compound	space group	method	remark	result	experiment
La4P3Se	Cmmm	r2SCAN+rVV10	-	elastic modulus c<sub>44</sub> 33.0 GPa; elastic modulus c<sub>55</sub> 78.0 GPa; elastic modulus c<sub>66</sub> 33.1 GPa	-
Ag<sub>3</sub>Mg(AsO<sub>4</sub>)<sub>2</sub>	P1	DFT-r2SCAN	-	energy above the convex hull 112 meV atom⁻¹; cohesive energy 3.90 eV/atom; density 5.01 g cm⁻³	-
Ba<sub>3</sub>SrMg<sub>2</sub>Te<sub>2</sub>O<sub>12</sub>	R3m	DFT-r2SCAN	-	elastic modulus c<sub>11</sub> 251 GPa; elastic modulus c<sub>12</sub> 74.2 GPa; elastic modulus c<sub>13</sub> 60.6 GPa; elastic modulus c<sub>33</sub> 264 GPa; elastic modulus c<sub>44</sub> 74.1 GPa; elastic modulus c<sub>14</sub> -18.8 GPa	-
NiWSb<sub>2</sub>	P6<sub>3</sub>/mmc	DFT-r2SCAN	-	electronic DOS in a window of about ±0.2 eV centered on the Fermi energy 0.383 states/eV per atom; G<sub>H</sub> 67.25 GPa; E<sub>VRH</sub> 173.6 GPa; elastic modulus C<sub>11</sub> 189.4 GPa; elastic modulus C<sub>12</sub> 91.67 GPa; elastic modulus C<sub>13</sub> 116.9 GPa	-
NiTa2O6	Pbcn	r2SCAN+U, with HSE06's ε∞	-	static k value 18.4	NiTa2O6 (P42/mnm): static permittivity = 25 (ceramic, microwave frequency)
C<sub>7</sub>H<sub>6</sub>N<sub>6</sub>O<sub>6</sub>	P-1	r2SCAN+rVV10	-	electron DOS effective mass 9.1 m_e; N<sub>C</sub> (300 K) 6.9e+20 per cm³; energy difference between the first and second conduction bands 0.07 eV; m<sub>h</sub>* 12 m_e; density-of-states mass m<sub>d</sub>* for holes 11 m_e; effective DOS N<sub>v</sub> (T = 300 K) 9.4e+20 per cm³	-
SrYAuSe3	P21/m	r2SCAN+SOC	The undoped crystal's own electrons and holes change the coefficient by 10 μV/K or more up to 10¹⁹ per cm³ at 600 K and up to 10¹⁹ at 900 K, and the second set's often at heavier doping and lower temperature too. Those values, of which some even have their sign reversed, hang on the gap, and on giving electrons and holes the same relaxation time. r2SCAN usually makes a gap too narrow. HSE06 gives these bands a gap of 0.91 eV	conductivity-to-relaxation-time ratio (undoped, most conductive direction, 300 K) 0.0014 ×10¹⁸ per Ω m s; conductivity-to-relaxation-time ratio (undoped, most conductive direction, 600 K) 0.18 ×10¹⁸ per Ω m s; conductivity-to-relaxation-time ratio (undoped, most conductive direction, 900 K) 1.1 ×10¹⁸ per Ω m s; second-highest principal conductivity over scattering time at 300 K without doping 0.00073 ×10¹⁸ per Ω m s; second-highest principal conductivity over scattering time at 600 K without doping 0.11 ×10¹⁸ per Ω m s; second-highest principal conductivity over scattering time at 900 K without doping 0.74 ×10¹⁸ per Ω m s	-
K₂CeCl₈	C2/m	r2SCAN+rVV10	-	electron DOS effective mass 36 m_e; N<sub>C</sub> (300 K) 5.3e+21 per cm³; energy difference between the first and second conduction bands 0.17 eV; m<sub>h</sub>* 6.2 m_e; density-of-states mass m<sub>d</sub>* for holes 5.9 m_e; effective DOS N<sub>v</sub> (T = 300 K) 3.6e+20 per cm³	-